{"compound": "Fe7Co3Al10", "space_group": "P2/m", "method": "r2SCAN meta-GGA", "modulus of elasticity in shear [GPa]": 99, "elastic modulus [GPa]": 242}
{"compound": "Ag2CdGeS4", "space_group": "I-42m, No. 121", "expt.": "Ag2CdGeS4 (orthorhombic): density 4.827 g/cm³ (calculated from X-ray cell)", "method": "r2SCAN meta-GGA", "modulus of elasticity in shear [GPa]": 16.3, "elastic modulus [GPa]": 44.9, "Poisson's ratio": 0.38, "ρ_calc [g/cm³]": 4.77, "B [GPa]": 61.5, "elastic anisotropy (universal index)": 0.72}
{"compound": "NaCr3O8", "space_group": "C2/m", "method": "r2SCAN+U", "modulus of elasticity in shear [GPa]": 31, "elastic modulus [GPa]": 75}
{"compound": "BaSn2S4", "space_group": "Pnma, No. 62", "method": "r2SCAN+rVV10", "modulus of elasticity in shear [GPa]": 7.5, "elastic modulus [GPa]": 20.9, "Poisson's ratio": 0.39, "ρ_calc [g/cm³]": 3.80, "B [GPa]": 29.0, "elastic anisotropy (universal index)": 2.8}
{"compound": "LaNiGa2", "space_group": "Cmcm, No. 63", "method": "r2SCAN meta-GGA", "modulus of elasticity in shear [GPa]": 34, "elastic modulus [GPa]": 91}
{"compound": "Mn2Zn", "space_group": "I4/mmm, No. 139", "method": "r2SCAN meta-GGA", "modulus of elasticity in shear [GPa]": 50.0, "elastic modulus [GPa]": 125, "Poisson's ratio": 0.25, "ρ_calc [g/cm³]": 6.80, "B [GPa]": 80.1, "elastic anisotropy (universal index)": 5.3}
{"compound": "SrAgSeF", "space_group": "P4/nmm", "method": "r2SCAN meta-GGA", "modulus of elasticity in shear [GPa]": 28.7, "elastic modulus [GPa]": 74.2, "Poisson's ratio": 0.29, "ρ_calc [g/cm³]": 6.04, "B [GPa]": 58.3, "elastic anisotropy (universal index)": 0.35}
{"compound": "RuBe4Si", "space_group": "F-43m, No. 216", "method": "r2SCAN meta-GGA", "modulus of elasticity in shear [GPa]": 149, "elastic modulus [GPa]": 357}